Calculated properties

| crystal | space group | system | functional | mean atomic volume [Å3/atom] |
|---|---|---|---|---|
| Rb4Pu3ZrSe8 | R-3m | - | r²SCAN+rVV10 | 30.6 |
| Hf1 Mg1 N2 | I41/amd, #141 | - | DFT (r2SCAN) | 11.2 |
| In3 Rh1 Sc8 | P63mc, #186 | - | DFT (r2SCAN) | 22.4 |
| PdGeRuO6 | P42nm | - | DFT (r2SCAN) | 10.2 |
| Al1 In1 S1 Te1 | Pm, #6 | -0.5% biaxial strain in the (001) plane | DFT-PBEsol | 25.3 |
| In1 N1 Zr2 | R3m, #160 | - | DFT-PBEsol | 17.0 |
| Mg5Ru4In | P4/mmm | - | r²SCAN+SOC | 16.3 |
| ordered PbS0.6Se0.4 | R-3m, #166 | -1.5% uniaxial strain along [0001] | hybrid DFT (HSE06) | 27.5 |
| Al3 Co1 Ni1 Ru1 | P4mm, #99 | - | MACE-MPA-0 (machine-learned potential) | 12.5 |
| γ-Ge3N4 | Fd-3m | - | r²SCAN+D3(BJ) | 9.8 |
| Pb2SnSTe2 | P3m1 | - | DFT (LDA) | 28.8 |
| Cs2 Hg1 Te1 | Fm-3m, #225 | - | DFT (r2SCAN) | 45.6 |